Calculated properties

Crystal; Symmetry; Functional; Result
C15 LaPt2; Fd-3m; GGA-PBE; "volume of the unit cell 483.6 Å³; number of formula units Z 8"
InTaO; P4/nmm; r²SCAN; "conventional cell volume 93.18 Å³; number of formula units Z 2"
TiZr3Se; Pm-3m; SCAN; conventional cell volume (Z = 1) 120.7 Å³
TaCoPtZn; I-4m2; HSE; "volume of the unit cell 111.7 Å³; number of atoms in the cell 8"
In2Sb4Te9; Cm; rev-vdW-DF2; "cell volume V 969.9 Å³; number of formula units Z 2"
AlInCu2Te4; I-4; HSE12; "cell volume 464.4 Å³; number of formula units Z 2"
SnSiGe2; P-4m2; GFN1-xTB (tight binding); cell volume (4 atoms) 101.0 Å³
CrS2BiO8; Aem2; PBE+U; "unit cell volume 673.0 Å³; number of formula units Z 4"
Mn16O31Se; Cm; HSE; "unit cell volume 902.4 Å³; number of formula units Z 2"
YTiZrIr2; I-4m2; r²SCAN; "conventional cell volume 206.8 Å³; number of formula units Z 2"
LaCuPb; P63mc; r²SCAN; unit cell volume (Z = 2) 152.8 Å³
rock-salt LiCl; Fm-3m; rev-vdW-DF2; "unit-cell volume 133.6 Å³; number of atoms in the cell 8; volume per atom 16.70 Å³"